- yttrium molybdenum oxide Y₂Mo₃O₁₂ in Pba2, orthorhombic, (100)-oriented surface, terminated by O (out of 4 O) over O, a half layer of Y₂Mo₂O₂, 3 O (out of 4 O) and O: r2SCAN surface energy 0.6 J/m²
- AgCrTeO₆ in Cc, monoclinic: r2SCAN distance to the next valence band of its spin 0.06 eV
- LiBaSF in P4/nmm, tetragonal: r2SCAN+D4 static dielectric constant 10
- Hf-Cr-Fe-Al compound HfCrFeAl in F4̄3m, cubic, (110)-oriented surface, 4.3-Å-thick slab: r2SCAN (remark: doubtful) surface energy 2.1 J/m²
- MgAg6Zn5 in Immm: r2SCAN bulk modulus 99 GPa
- magnesium cobalt platinum boride Mg₂Co₅PtB₂ in P4/mbm, tetragonal: r2SCAN+SOC magnetic anisotropy constant 5.89 MJ/m³, magnetic anisotropy energy 0.83 meV per magnetic atom, magnetic anisotropy field 34 T, magnetic hardness parameter 6.30, bound on the energy product 37 kJ/m³, spin magnetisation 0.43 T
- Nb(S₂)(P₂S₆) in Cmce, orthorhombic, at T = 300 K: r2SCAN+rVV10 lattice thermal conductivity 2.0 W/(m K), isotopically pure lattice thermal conductivity 2.0 W/(m K), lattice thermal conductivity in 100 nm grains 1.5 W/(m K), lattice thermal diffusivity 1.5 mm²/s, isochoric heat capacity 1.35 MJ/(m³ K), heat capacity weighted anharmonic linewidth percent of frequency 1.4
- Nb3AtBr7 in P3m1: r2SCAN+rVV10 field gradient Vzz (Nb) -3.52 ×10²¹ V/m², field gradient's asymmetry (Nb) 0.94, quadrupole coupling size (Nb) 27.2 MHz, highest NQR line (Nb) 4.20 MHz, field gradient Vzz (At) 44.7 ×10²¹ V/m², field gradient's asymmetry (At) 0.00
- TlCaP3O9 in P-6c2: r2SCAN field gradient Vzz (Tl) 4.93 ×10²¹ V/m², field gradient's asymmetry (Tl) 0.00, field gradient Vzz (Ca) -0.73 ×10²¹ V/m², field gradient's asymmetry (Ca) 0.00, quadrupole coupling size (Ca) 0.720 MHz, highest NQR line (Ca) 0.154 MHz
- V9S16 in C2/m: r2SCAN mean surface energy of the equilibrium shape 0.19 J/m², share of the equilibrium shape on its main form of face 54 %, flatness of the equilibrium shape 2.06, elongation of the equilibrium shape 1.45, sphericity of the equilibrium shape 0.76, formation energy of a 5 nm particle -1.043 eV per atom
- CaNi4In6 in I-42m: r2SCAN formation energy -0.3 eV per atom
- barium cadmium sulfide Ba₂CdS₃ in Pnma, orthorhombic: r2SCAN+rVV10 mean phonon frequency (Ba) 88 cm-1, mean phonon frequency (Cd) 108 cm-1, mean phonon frequency (S) 203 cm-1
- barium molybdenum oxide Ba₃Mo₂O₉ in R3̄m, rhombohedral: r2SCAN volume 14 Å³ per atom
- potassium copper cadmium sulfide KCuCdS₂ in P2/c, monoclinic: r2SCAN+rVV10 distance to the next valence band 0.22 eV
- Ge₂TeSe in R3m, rhombohedral: HSE06 calculated band gap 0.7 eV
- Na₂Mg(SeO₄)₂·2H₂O in P1̄, triclinic, p-type transport: HSE06+SOC (remark: The holes are so heavy that they may hop rather than move in bands, which the calculation assumes) highest power factor over relaxation time (300 K) 8.9 ×10¹⁰ W/(m K² s), highest power factor over relaxation time (600 K) 11 ×10¹⁰ W/(m K² s), highest power factor over relaxation time (900 K) 11 ×10¹⁰ W/(m K² s)